EuSn3 (Pm-3m): calculated and measured properties

Formation energy
- calculated, PBE: -0.509 eV/atom
- calculated, r²SCAN: -0.474 eV/atom
- lab: -50.48 kcal/mol, or -0.5473 eV/atom (formation enthalpy, AuCu3 type)